Formula & Symmetry & Theory & Result & experimental value \\
\hline
AlZn$_{2}$BaSi & No. 44 & r2SCAN meta-GGA & energy above hull 27 meV/atom; cohesive energy 2.97 eV/atom; states at Fermi level 0.27 per eV per atom; unenhanced Sommerfeld coefficient 3.20 mJ/(mol K²); density 5.05 g/cm³ & - \\
BaZnO2 & Pnma & r2SCAN meta-GGA & isochoric heat capacity (50 K) 23.2 J/(mol K); isochoric heat capacity (100 K) 48.4 J/(mol K); isochoric heat capacity (200 K) 75.6 J/(mol K); isochoric heat capacity (298 K) 86.8 J/(mol K); isochoric heat capacity (600 K) 96.0 J/(mol K); isochoric heat capacity (1000 K) 98.4 J/(mol K) & - \\
Ag$_{2}$Ni$_{3}$Ba & No. 191 & r2SCAN meta-GGA & energy above hull 302 meV/atom; cohesive energy 3.47 eV/atom; states at Fermi level 0.86 per eV per atom; unenhanced Sommerfeld coefficient 12.12 mJ/(mol K²); density 8.22 g/cm³ & - \\
NiFe$_{5}$Hf$_{6}$ & No. 71 & r2SCAN meta-GGA & energy above hull 67 meV/atom; cohesive energy 5.69 eV/atom; states at Fermi level 0.41 per eV per atom; unenhanced Sommerfeld coefficient 11.5 mJ/(mol K²); density 12.52 g/cm³; formation energy with spin-orbit coupling -0.190 eV/atom & - \\
Pd3Cu2Sn & Cmmm & r2SCAN meta-GGA & energy above hull 46 meV/atom; cohesive energy 4.18 eV/atom; states at Fermi level 0.33 per eV per atom; unenhanced Sommerfeld coefficient 4.62 mJ/(mol K²); density 10.65 g/cm³; formation energy with spin-orbit coupling -0.283 eV/atom & - \\
Hf2Rh3 & C2/m & r2SCAN meta-GGA & energy above hull 0.0 meV/atom; cohesive energy 6.76 eV/atom; states at Fermi level 0.35 per eV per atom; unenhanced Sommerfeld coefficient 4.15 mJ/(mol K²); density 13.53 g/cm³; formation energy with spin-orbit coupling -0.952 eV/atom & - \\
SnIr$_{4}$La$_{2}$As$_{3}$ & No. 115 & r2SCAN meta-GGA & energy above hull 77 meV/atom; cohesive energy 5.61 eV/atom; states at Fermi level 0.56 per eV per atom; unenhanced Sommerfeld coefficient 13.1 mJ/(mol K²); density 11.92 g/cm³; formation energy with spin-orbit coupling -0.779 eV/atom & - \\
fcc Fe & - & PBEsol+DMFT & electronic heat capacity coefficient γ 21.12 mJ/(mol K²) & Fe (bcc, Im-3m): Sommerfeld coefficient = 5 mJ/(mol K²) \\
W$_{17}$O$_{47}$ & No. 10 & r2SCAN+U & states at Fermi level 0.06 per eV per atom; unenhanced Sommerfeld coefficient 9.6 mJ/(mol K²); density 7.42 g/cm³; states at Fermi level with spin-orbit coupling 0.07 per eV per atom & - \\
Zr$_{3}$PN & No. 63 & r2SCAN meta-GGA & energy above hull 0.0 meV/atom; cohesive energy 6.60 eV/atom; states at Fermi level 0.33 per eV per atom; unenhanced Sommerfeld coefficient 3.95 mJ/(mol K²); density 6.59 g/cm³ & - \\
TaNi9Ge2 & P4/mmm & r2SCAN meta-GGA & energy above hull 2 meV/atom; cohesive energy 5.07 eV/atom; states at Fermi level 0.31 per eV per atom; unenhanced Sommerfeld coefficient 8.9 mJ/(mol K²); density 10.41 g/cm³; formation energy with spin-orbit coupling -0.277 eV/atom & - \\
ZnGdAsO & No. 129 & r2SCAN meta-GGA & isochoric heat capacity (50 K) 28.8 J/(mol K); isochoric heat capacity (100 K) 57.6 J/(mol K); isochoric heat capacity (200 K) 81.2 J/(mol K); isochoric heat capacity (298 K) 90.0 J/(mol K); isochoric heat capacity (600 K) 97.2 J/(mol K); isochoric heat capacity (1000 K) 98.8 J/(mol K) & - \\